Simulation summary

formula; symmetry; theory; net moment [μB per formula unit]
LiYAs; P4/nmm, tetragonal; GGA-PBE; 0.00